Calculated properties

crystal & space group & method & log moment slope with log volume & hydrostatic bulk modulus [GPa] \\
\hline
GaLa$_{4}$ & P-42$_{1}$c & r2SCAN & 3.60 & 27.4 \\
Ir$_{2}$VTi & Cmcm & r2SCAN & 4.05 & 252 \\